W₃Mo₃Nb₂Ta₄ (space group R3̄m), 1:1 superlattice
functional: WC
remark: doubtful: it includes the strain energy of another functional's geometry
formation energy per atom: 0.07 eV/atom

PaCeBa₂P₄ (space group P2/m)
functional: r2SCAN+rVV10
formation energy per atom: -1.46 eV/atom

cesium tetrabromocadmate (space group P2₁/c)
functional: r2SCAN+rVV10
formation energy per atom: -1.64 eV/atom

Ho2SbO2 (space group I4/mmm)
functional: r2SCAN
formation energy per atom: -3.03 eV/atom

Nb3WMo (space group C2/m)
functional: r2SCAN
formation energy per atom: -0.06 eV/atom

tremolite (Ca₂Mg₅Si₈O₂₄H₂)
functional: HSEsol
formation energy per atom: -2.95 eV/atom
observed: formation enthalpy -3.1245 eV/atom (298 K)

antifluorite lithium selenide
functional: HSE06
formation energy per atom: -1.39 eV/atom
observed: formation enthalpy -401.8 kJ/mol

RhLa₄ (space group I4₁/amd)
functional: r2SCAN
formation energy per atom: -0.39 eV/atom

Cs6AgAuS2 (space group P-6m2)
functional: WC
remark: doubtful: it includes the strain energy of another functional's geometry
formation energy per atom: -0.51 eV/atom

PdCaO₃ (space group Cmcm)
functional: r2SCAN
formation energy per atom: -1.68 eV/atom

AlMn₃Zr₂ (space group P6₃/mmc)
functional: r2SCAN
formation energy per atom: -0.29 eV/atom